| compound | space group | theory | density [g/cm³] | cohesive energy [eV/atom] | states at Fermi level [per eV per atom] |
|---|---|---|---|---|---|
| Cr6TeO12 | #148 | r²SCAN | 4.70 | 4.98 | 0.277 |